[r2SCAN+U] CrN₂Ti in R-3m: B0 = 271 GPa
[HSE06+D3] Xe in P6₃/mmc, at 4 GPa: change in cell volume = -40.43 %
[HSE06] Cr₂HgO₇ in P3₂: calculated smallest direct gap = 3.44 eV, calculated band gap with SOC = 3.16 eV, calculated SOC-corrected minimum direct gap = 3.40 eV
[r2SCAN+rVV10] CaS₅Sn₂ in P-1: E above hull = 95 meV atom⁻¹, cohesive energy (E_coh) = 3.98 eV/atom, crystal density = 3.76 g/cm³, SOC-corrected formation energy = -0.913 eV/atom